GGA-PBEsol run on ZrTa3Si4 in #25 finished: unit-cell volume (8 atoms) = 129.2 Å³
r2SCAN+rVV10 run on fergusonite yttrium orthoniobate in #15 finished: unit-cell volume (Z = 4) = 292.8 Å³
GGA-PBEsol run on Ca2SnSe3 in Immm finished: unit-cell volume = 311.0 Å³, number of formula units Z = 2, volume per atom = 25.91 Å³
SCAN+rVV10 run on Au2HgSnS2Te2 in #42 finished: unit-cell volume = 883.6 Å³, number of atoms in the cell = 32
GGA-PBE run on SnSi3C4 in P3m1 finished: unit-cell volume = 95.32 Å³, number of formula units Z = 1
PET-MAD-S 1.6+D3(BJ) (machine-learned potential) run on Ag2CdZrS4 in #121 finished: unit-cell volume = 386.3 Å³, number of atoms in the cell = 16
GGA-PBEsol run on Nb8NiPt3 in I4mm finished: unit-cell volume = 394.7 Å³, number of atoms in the cell = 24
PBE+U run on MnMo2O7 in #148 finished: unit-cell volume (hexagonal axes, Z = 3) = 660.9 Å³
PET-OMat-S (machine-learned potential) run on CdMn2GeO6 in #146 finished: unit-cell volume (hexagonal axes, 30 atoms) = 339.3 Å³, volume per atom = 11.31 Å³
r2SCAN+rVV10 run on Ba3P14 in #143 finished: unit-cell volume (17 atoms) = 436.4 Å³
SevenNet-l3i5+D3(BJ) (machine-learned potential) run on Bi3Se4Br in #12 finished: unit-cell volume = 903.1 Å³, number of atoms in the cell = 32, volume per atom = 28.22 Å³
GGA-PBEsol run on HfTi2Ni2Si3 in #6 finished: unit-cell volume = 113.1 Å³, number of formula units Z = 1
GFN1-xTB (tight binding) run on ordered Sn0.25Si0.75 in #8 finished: unit-cell volume (8 atoms) = 193.0 Å³
PET-OMat-S (machine-learned potential) run on PtAl4Sn in P4/mmm finished: unit-cell volume = 121.3 Å³, number of formula units Z = 1
GGA-PBEsol run on MgRh3In2 in #164 finished: unit-cell volume = 94.02 Å³, number of atoms in the cell = 6
HSE run on Al2SiS in #122 finished: unit-cell volume = 346.2 Å³, number of atoms in the cell = 16